amorphous W53Zr28Al14Cu5
functional: r²SCAN
remark: a learned potential made the glass; this method failed its lab check
total thermal conductivity (100 K): 1.84 W/(m K)
total thermal conductivity (150 K): 2.62 W/(m K)
total thermal conductivity (200 K): 3.38 W/(m K)
total thermal conductivity (250 K): 4.12 W/(m K)
total thermal conductivity (400 K): 6.37 W/(m K)
total thermal conductivity (500 K): 7.89 W/(m K)

amorphous Mo₄₇W₂₀N₃₃ (at.%)
functional: r²SCAN
remark: a learned potential made the glass; this method failed its lab check
total thermal conductivity (600 K): 8.94 W/(m K)

amorphous Zr₄₀Cu₃₅Al₁₅Ni₁₀ (at.%)
functional: r²SCAN
remark: a learned potential made the glass; this method failed its lab check
total thermal conductivity (600 K): 8.84 W/(m K)